DFT results

Calculations on I on the Se site in monoclinic GeIrSe in P21 (2a position with (x, y, z) = (0.15, 0.75, 0.62)) with r²SCAN with HSE06 band edges (remark: further charges may be stable) yield a trap level Et − Ev (+1/0) of 1.24 eV and a donor ionization energy (+1/0) of 0.11 eV. With DFT (r2SCAN), we obtain for cubic La12Co6Ga in Im-3 a magnetization of 0.016 T and a DOS spin polarization at EF of -8 %. With DFT (r2SCAN), we obtain for orthorhombic SmPdSn in Pnma a volume-normalised absorption cross-section of a small spherical particle in water over 400–700 nm of 17 μm²/μm³ and a volume-normalised absorption cross-section of a small spherical particle in water over 700–1350 nm of 7.5 μm²/μm³. Calculations on a HfSiO4(100) (I41/amd)/ZnTe(110) (F-43m) stack with r²SCAN+rVV10 yield a work of separation of 0.740 J m⁻², a shortest nearest-neighbour distance across the interface of 2.04 Å and an interface dipole barrier of -0.139 eV. With DFT (r2SCAN), we obtain for tetragonal Sr2Ag3ZnGa4 in P-4m2 a maximum ρλ over the transport axes of 26.0 ×10⁻¹⁶ Ω m². With DFT (r2SCAN), we obtain for orthorhombic Hf3Rh4Si4 in Immm a volume of 15.3 Å^3/atom. Calculations on Li2AgI3 in Cc with r²SCAN+rVV10 yield a hole effective mass perpendicular to the ab plane of 0.70 m0, a hole effective mass along the a axis of 3.1 m0 and a hole effective mass along b of 9.0 m0. With DFT (r2SCAN), we obtain for HoB6 in Pm-3m a Ho 5d PDOS at EF (states/eV/Ho atom) of 0.37 and a B 2p PDOS at EF (states/eV/B atom) of 0.059. Calculations on C28H34CuN4O6 in P-1 with r²SCAN+rVV10 yield a number of electrons in occupied 2p states per C atom of 2.8, a centre of gravity of the occupied C 2p states with respect to the top of the valence band of -4.94 eV, a number of electrons in occupied 2p states per O atom of 4.7 and a centre of gravity of the occupied O 2p states with respect to the top of the valence band of -3.66 eV. With DFT-PBEsol, we obtain for orthorhombic Ni2Co5Cu in Cmmm (cell parameters taken from Pt2Co5Cu) an average DOS within approximately ±0.2 eV of the Fermi level of 1.250 states/eV per atom, a spin polarisation in the vicinity of the Fermi level of -73.68 %, a largest atomic spin magnetic moment of 1.760 μ_B, a magnetocrystalline anisotropy energy (positive for an easy axis) of 0.037 meV per atom, a K_MCA (> 0 for an easy axis) of 0.506 MJ/m³ and an orbital magnetic moment of the most magnetic element of 0.094 μ_B. With DFT (r2SCAN), we obtain for monoclinic niobium oxyphosphate in P21/c a bulk modulus of 56 GPa. With DFT (r2SCAN), we obtain for hexagonal Eu4N2BrCl in P-6m2 a net magnetic moment μ of 3.50 μ_B/atom. With DFT (r2SCAN), we obtain for orthorhombic Fe7C3 in Pnma a magnetization of 1.91 T and a DOS spin polarization at EF of -46 %. Calculations on rhombohedral TaNbAuC in R3m with DFT (r2SCAN) yield a DOS at EF with SOC of 0.66 per eV per atom. With r²SCAN+rVV10, we obtain for PaOTe in P4/nmm a color coordinate L* of 66, a CIELAB a* of -3, a CIELAB yellow-blue coordinate b* of -3 and a C*ab of 4. Calculations on N on the O site in monoclinic Nd(SO4)(OH) (neodymium hydroxysulfate) in P21/c (4e site (0.2, 0.07, 0.95)) with r²SCAN with HSE06 band edges (remark: 4f levels left out) yield a trap depth Ec − Et (+3/+2) of 6.72 eV, a trap level Et − Ev (+2/+1) of 1.78 eV, a trap depth Ec − Et (+2/+1) of 5.60 eV, a trap level Et − Ev (+1/0) of 1.85 eV and a donor ionization energy (+1/0) of 5.54 eV. Calculations on a (111) slab of orthorhombic Sr2Rh5B4 in Fmmm (top layer a half-occupied layer of Rh, then Sr) with DFT (r2SCAN) yield an isotropic surface stress f (tensile positive) of 1.5 N/m. With r²SCAN+D3(BJ), we obtain for monoclinic LiYBr4 in C2/m (remark: without LO-TO splitting) a highest-frequency Γ mode without LO–TO splitting of 267 cm^-1. Calculations on triclinic ZnIn2Te2S2 in P1 with r²SCAN and r²SCAN+rVV10 (remark: signs depend on the cell's orientation) yield a 63 component of the linear electro-optic tensor r of -4.84 pm/V, a 52 component of the linear electro-optic tensor r of -4.32 pm/V, a 41 component of the linear electro-optic tensor r of -4.18 pm/V, a 43 component of the linear electro-optic tensor r of 1.70 pm/V, a 32 component of the linear electro-optic tensor r of 1.47 pm/V and a 33 component of the linear electro-optic tensor r of 1.46 pm/V. Calculations on a two-dimensional crystal of monoclinic LiCrBr4 in P2/m (2L) with r²SCAN+rVV10 yield a cleaving energy of 0.24 J m⁻². With DFT (r2SCAN), we obtain for cubic HfRhIrAl in F-43m a magnetization of 0.068 T and a DOS spin polarization at EF of -26 %. With DFT (r2SCAN), we obtain for Sc5CCl8 in C2/m a first-neighbor distance r(Sc–C) of 2.22 Å and a first-neighbor distance r(Sc–Cl) of 2.54 Å. With r²SCAN with HSE06 band edges, we obtain for Mg on Ga's site in β-Ga2O3 in C2/m (site 4i at 0.34 0 0.19) (remark: further charges may be stable) a no-phonon line energy for electron trapping by the defect in charge state 0 of 2.90 eV, a Franck–Condon shift for electron capture at charge 0 of 1.11 eV, a ⟨ħω⟩ (e⁻ capture, initial q = 0) of 55 meV, a S (Huang–Rhys, lower bound) for e⁻ capture at q = 0 of 20.3, a classical electron capture barrier ΔEb (initial charge 0) of 0.72 eV and a PL band maximum ħω_max for radiative capture of a CBM electron in charge state 0 of 1.79 eV. With DFT (r2SCAN), we obtain for orthorhombic MgNi5As3 in Cmcm a Ni 3d PDOS at EF (states/eV/Ni atom) of 0.54, an As 4s PDOS at EF (states/eV/As atom) of 0.041 and an As 4p PDOS at EF (states/eV/As atom) of 0.34.